Hf2ZrN [C2] by DFT (r2SCAN) -> unit cell volume (Z = 4) 283.0 Å³
CoCu intermetallic [Cmmm] by DFT-PBEsol -> cell volume (Z = 2) 43.87 Å³, volume per atom 10.97 Å³
NaCl-type SnSe by revTPSS -> unit cell volume 214.8 Å³, number of atoms in the cell 8
protactinium boride PaB₆ [Pm3̄m] by DFT (r2SCAN) -> conventional cell volume (Z = 1) 67.06 Å³
lithium titanium tungsten oxide Li₂TiWO₆ [R3] by PET-OMAD-S (machine-learned potential) -> volume of the conventional unit cell (hexagonal axes, 30 atoms) 298.4 Å³
Sr2SeCl2 [Ibam] by DFT-PBE -> unit-cell volume 727.7 Å³, number of formula units Z 4
Y2Hg2In [P4/mbm] by DFT-PBEsol -> unit cell volume (10 atoms) 246.0 Å³
rubidium thallium protactinium sulfide Rb₃Tl₂PaS₆ [C2/m] by r2SCAN+rVV10 -> volume of the conventional unit cell 680.9 Å³, number of formula units Z 2
molybdenum nitride Mo₃N₂ [R3̄m] by rVV10 -> cell volume V (hexagonal axes, Z = 3) 174.6 Å³
VNb₂ intermetallic [Cmmm] by hybrid DFT (HSE06) -> unit cell volume (12 atoms) 195.8 Å³
half-Heusler TiNiSb by DFT (r2SCAN) -> conventional cell volume (12 atoms) 207.6 Å³
lutetium copper oxide LuCuO₂ [P6₃/mmc] by optB88-vdW -> unit-cell volume 119.1 Å³, number of formula units Z 2, volume per atom 14.89 Å³
Hf₇TiTa₄Fe₄ intermetallic [C2/m] by DFT (r2SCAN) -> cell volume V (32 atoms) 563.1 Å³
Al3PAsSb [C2221] by DFT (r2SCAN) -> volume of the conventional unit cell 575.9 Å³, number of atoms in the cell 24
Pt₄GeSi [P6̄m2] by PET-OMat-S (machine-learned potential) -> unit cell volume (6 atoms) 93.57 Å³, volume per atom 15.60 Å³
hafnium zirconium oxide Hf₅ZrO₆ [P6̄] by DFT (r2SCAN) -> unit cell volume 150.3 Å³, number of atoms in the cell 12